{"compound": "HgScNpO6", "space_group": "No. 149", "method": "r2SCAN", "unit cell volume [Å³]": 125.0, "number of atoms in the cell": 9, "volume per atom [Å³]": 13.89}
{"compound": "Cu2CdSiO4", "space_group": "No. 12", "method": "HSE06", "unit cell volume (Z = 2) [Å³]": 186.3, "volume per atom [Å³]": 11.65}
{"compound": "EuI2", "space_group": "P21/c", "method": "PBE", "unit cell volume (Z = 4) [Å³]": 514.3}
{"compound": "sylvite (KCl)", "method": "r2SCAN", "unit cell volume [Å³]": 247.0, "number of formula units Z": 4, "volume per atom [Å³]": 30.87}